Simulation summary

crystal  symmetry  theory  calculated energy band gap [eV]
Ag2NiF6  P42/mnm  DFT (r2SCAN)  0.00
Mg2Zn2SeS3  C2  evGW0@r2SCAN  4.32
YMoN₂ (yttrium molybdenum nitride)  Pnma  DFT (r2SCAN)  0.00
Hg₂Mg₂S₃Te  Cmmm  hybrid DFT (HSE06)  0.00